DFT (r2SCAN) gives the (110) surface of InAl2N3 [Cmc21] (ending in InAlN over N, from the bulk band edges) a surface ionization energy of 5.83 eV.
DFT (r2SCAN) predicts that Ca5Ga6O14 [Cmc2_1, No. 36] has a vibrational free energy (50 K) of 65 meV/atom, a vibrational free energy (100 K) of 63 meV/atom, a vibrational free energy (200 K) of 54 meV/atom, a vibrational free energy (298 K) of 37 meV/atom, a vibrational free energy (600 K) of -52 meV/atom and a vibrational free energy (1000 K) of -226 meV/atom.
r2SCAN+rVV10 gives IrIn6Bi2 [Amm2, No. 38] a volume of 25.4 Å³/atom.
DFT-PBEsol predicts that Zn6S3Se2Te [P3m1] (+1.5% biaxial strain in the (0001) plane, other dimensions held) has a lowest optical phonon at the zone centre (negative if imaginary) of 31.76 cm⁻¹.